Calculated properties

* NaGe3P3 (Pmc21), at 300 K: r²SCAN phonon thermal conductivity 4.3 W/mK, lattice thermal conductivity κ_l in the absence of isotopic disorder 4.4 W/mK, lattice contribution to the thermal conductivity with 100 nm grains 2.9 W/mK, lattice heat diffusivity 2.6 mm²/s, C_V/V 1.63 MJ/(m³ K), heat-capacity-weighted anharmonic phonon linewidth as a percentage of frequency 1.1
* V3TiCN3 (Pm-3m): HSE06 volume 8.7 A^3/atom
* Ga6Pt4Ba (P-6m2): r²SCAN energy width ΔE of the hyperbolic window 0.00 eV, average imaginary part of the interband relative permittivity (800–2500 nm) 54
* Sc6Ge2SiTe3 (C2/m): r²SCAN electronic density of states at the Fermi level N(E_F) 0.14 per eV per atom
* MnNiRuSn (F-43m): r²SCAN DOS(E_F) (with SOC) 0.28 per eV per atom
* La3O3Se (R-3): HSE06 theoretical minimum direct energy gap 0.94 eV, theoretical energy gap including spin-orbit interaction 0.72 eV
* hexagonal iron germanide, -3.6% uniaxial strain along [1-100]: HSEsol lowest zone-centre optic mode frequency (negative when imaginary) 101.9 cm⁻¹
* MoMgNa2O4 (Pmn2_1): r²SCAN volume 12.8 A^3/atom
* SnSe5 (C2/m), interstitial Mg atom: the study of a defect (r2SCAN+rVV10, against HSE06's band edges) E_f(defect) at E_F = (E_V + E_C)/2 for the most favorable chemical potentials 0.04 eV, interstitial E_f at E_F = E_g/2 (elemental chemical potential) -2.97 eV
* NiMnO3H (Cmc2_1), at 300 K: r2SCAN+U median speed of the phonons responsible for heat conduction along the easiest heat-flow direction 3.4 km s⁻¹, median relaxation time τ of the heat carriers in the direction of maximum thermal conductivity 7.7 ps
* Ga2Au8Mn (P-1): r²SCAN DOS(E_F) (with SOC) 0.26 per eV per atom
* Mg3Ag2Ga4 (C2/m): r²SCAN shear modulus μ 23.5 GPa, Young modulus 63.2 GPa, Poisson's ratio 0.34, ρ 5.67 g/cc, K 63.9 GPa, Ranganathan–Ostoja-Starzewski anisotropy index 1.6
* Ba2Zn2As2O (C2/m): HSE06 theoretical minimum direct energy gap 1.48 eV, theoretical energy gap including spin-orbit interaction 1.42 eV
* SnGeTe3 (Ima2): LDA Debye temperature from elastic constants 177.1 K
* ZnBeGe2As4 (I-42m), substitutional Al impurity at the Ge site: HSE06 charge-state transition level (0/−1) referenced to the VBM 0.02 eV, charge-state transition level (0/−1) under the CBM 0.44 eV
* InPdBa (P-6m2): r²SCAN lowest zone-centre optic mode frequency (negative when imaginary) 58.29 cm⁻¹
* Tm2O2S(0001)/GaP(111)B: r2SCAN+rVV10 with HSE06 band edges (remark: 4f levels left out) VBO (Tm2O2S relative to GaP) -0.80 eV, CBO (Tm2O2S relative to GaP) 1.12 eV
* Au2Cu9Ni (P-1): r²SCAN E_f 0.00 eV per atom
* V3Fe2Al2 (R-3m): r²SCAN orbital-resolved DOS at E_F for V 3d (eV⁻¹ per V atom) 0.46, orbital-resolved DOS at E_F for Fe 3d (eV⁻¹ per Fe atom) 0.54, orbital-resolved DOS at E_F for Al 3p (eV⁻¹ per Al atom) 0.17
* RhSbO4 (Cmmm): r²SCAN E_f -1.27 eV per atom
* MnTiF6·6H2O (R-3): r2SCAN+U+rVV10 E_f -1.80 eV per atom
* tetragonal TiSnO3: SevenNet-l3i5+D3(BJ) (machine-learned potential) elastic stiffness constant C44 26.43 GPa, ν_H 0.270, longitudinal sound velocity v_l (polycrystalline) 4.688 km s⁻¹, v_t (polycrystal) 2.631 km s⁻¹, Debye temperature from elastic constants 367.8 K
* Mn4Co8GeSi3 (R-3m): r²SCAN log-log slope of magnetic moment versus volume 0.27, K 231 GPa
* AuSn(10-10) grown on VFeSb(100): r2SCAN+rVV10 shortest nearest-neighbour distance across the interface 2.61 Å, interfacial dipole energy 0.61 eV